DFT results

RhAgP2O8 (space group C2/m) by DFT-PBEsol (remark: doubtful) -> unit cell volume 288.4 Å³, number of atoms in the cell 24